Computed values

HfLiSe2 in P-3m1, trigonal / r²SCAN / bulk modulus: 58 GPa
UAcCs2S4 in P2/m, monoclinic / r2SCAN+rVV10 / calculated least direct gap: 0.05 eV / calculated band gap with spin-orbit coupling: 0.00 eV
AlCuCl4 in P-42c, tetragonal, O at the Cl position / r2SCAN with HSE06 band edges / zero phonon line (electron capture at charge 0): 2.67 eV / relaxation energy (electron capture at charge 0): 0.58 eV / mean phonon energy (electron capture at charge 0): 46 meV / classical barrier to nonradiative capture (electron capture at charge 0): 1.87 eV / emission peak if radiative (electron capture at charge 0): 2.09 eV / emission width at 300 K (electron capture at charge 0): 0.46 eV
AM-1 (Na2TiSi4O11·2H2O) / r²SCAN (remark: without LO-TO splitting) / top optical phonon: 3589 cm-1
U2MnCs2Te6 in C2/m, monoclinic / r2SCAN+rVV10 / volume: 40.5 Å³/atom
Mg3LaSb3 in R-3, rhombohedral / r2SCAN+rVV10 / mean on site force constant (La): 85 N/m / mean on site force constant (Mg): 69 N/m / mean on site force constant (Sb): 98 N/m
amorphous Ge44Se56 / r2SCAN+rVV10 (remark: a learned potential made the glass) / harmonic heat capacity (100 K): 0.228 J/(g K) / harmonic heat capacity (150 K): 0.272 J/(g K) / harmonic heat capacity (200 K): 0.293 J/(g K) / harmonic heat capacity (250 K): 0.305 J/(g K) / harmonic heat capacity (300 K): 0.311 J/(g K) / harmonic heat capacity (400 K): 0.318 J/(g K)
GaNaGeSeS3 in P1, triclinic / B3LYP / calculated band gap: 3.71 eV
Pb3Zr5P in P6_3/mcm, hexagonal / DFT-LDA / density of states within about 0.4 eV of the Fermi level: 0.563 states/eV per atom
ScY5La6 in Immm, orthorhombic / r²SCAN / bulk modulus: 32 GPa
pyrochlore Ir2La2O7 / r2SCAN, harmonic / lowest optical phonon at Γ (negative if imaginary) by r2SCAN: 44 cm⁻¹ / highest phonon at Γ without the LO shift by r2SCAN: 583 cm⁻¹ / lowest phonon among the waves that double the cell (negative if imaginary) by r2SCAN: 39 cm⁻¹ / most imaginary phonon (negative, or 0 if there is none) by r2SCAN: 0 cm⁻¹ / top of the phonon spectrum by r2SCAN: 597 cm⁻¹ / mean phonon frequency by r2SCAN: 327 cm⁻¹
GaPt7Ca2Si3 in I-4m2, tetragonal / r²SCAN / density of states within about 0.4 eV of the Fermi level: 0.266 states/eV per atom
SnPdGe in P3m1, trigonal / r²SCAN / volume: 21.2 Å³/atom
NaAcOsO6 in P312 / r²SCAN / energy of formation: -1.93 eV/atom
Bi3GeVMoO12 in P2, monoclinic / HSE / calculated least direct gap: 3.05 eV
PtPd2Fe2 in Immm, orthorhombic / r²SCAN / field gradient Vzz (Fe): -2.02 ×10²¹ V/m² / field gradient's asymmetry (Fe): 0.21 / field gradient Vzz (Pd): 4.32 ×10²¹ V/m² / quadrupole coupling size (Pd): 69.0 MHz / highest NQR line (Pd): 20.7 MHz